Computed values

Q: What does derived from HSE06, and from the study of self-trapping (r2SCAN+rVV10, with the carrier's self-interaction removed), with any spin-orbit correction give for monoclinic CaSr2TeO6 in P2_1/c?
A: The computed Eg (incl. any SOC shift) − small electron polaron level depth is 3.12 eV.